First-principles data

- Cs2MgSnS4 in I-4: r2SCAN+rVV10 energy above hull (E_hull) 36 meV per atom, cohesive energy 3.65 eV atom⁻¹, calculated density 3.59 g cm⁻³, spin-orbit-corrected formation energy per atom -1.258 eV atom⁻¹
- NpPa3Cs4S12 in Im-3m, cubic: r2SCAN+rVV10 energy above hull (E_hull) 22 meV per atom, cohesive energy 5.04 eV atom⁻¹, calculated density 5.29 g cm⁻³
- NpGa2InI6 in R3, rhombohedral: r2SCAN+U energy above hull (E_hull) 85 meV per atom, calculated density 4.73 g cm⁻³
- KNd(SO4)2 in P21/c: r2SCAN (remark: 4f levels left out) energy above hull (E_hull) 0.0 meV per atom, calculated density 3.79 g cm⁻³ [expt.: KNd(SO4)2 (triclinic, P-1): density 3.7 g/cm³ (pycnometry)]
- Ti2Ca2O5Se2 in C2/m, monoclinic: r2SCAN energy above hull (E_hull) 102 meV per atom, cohesive energy 5.78 eV atom⁻¹, calculated density 3.89 g cm⁻³
- Bi2AlRb3 in Ibam, orthorhombic: r2SCAN+rVV10 energy above hull (E_hull) 4 meV per atom, cohesive energy 2.33 eV atom⁻¹, calculated density 4.55 g cm⁻³, spin-orbit-corrected formation energy per atom -0.432 eV atom⁻¹
- Sr10O25P6 in P3, trigonal: r2SCAN energy above hull (E_hull) 14 meV per atom, cohesive energy 5.80 eV atom⁻¹, calculated density 4.06 g cm⁻³
- Mo4Sm2O15 in P-1, triclinic: r2SCAN (remark: 4f levels left out) energy above hull (E_hull) 0.0 meV per atom, calculated density 4.74 g cm⁻³
- Li3SbS4 (lithium tetrathioantimonate) in Pmn21, orthorhombic: r2SCAN energy above hull (E_hull) 0.0 meV per atom, cohesive energy 3.38 eV atom⁻¹, calculated density 2.56 g cm⁻³, spin-orbit-corrected formation energy per atom -0.992 eV atom⁻¹
- SnKH in P21/m, monoclinic: r2SCAN+rVV10 energy above hull (E_hull) 0.0 meV per atom, cohesive energy 2.52 eV atom⁻¹, calculated density 3.27 g cm⁻³, spin-orbit-corrected formation energy per atom -0.276 eV atom⁻¹
- U6Pd4Rb2S17 in P4/mnc, tetragonal: r2SCAN energy above hull (E_hull) 0.0 meV per atom, cohesive energy 4.95 eV atom⁻¹, calculated density 6.14 g cm⁻³, spin-orbit-corrected formation energy per atom -1.474 eV atom⁻¹
- VLiNa2F6 in P21/c, monoclinic: r2SCAN+U energy above hull (E_hull) 3 meV per atom, calculated density 3.26 g cm⁻³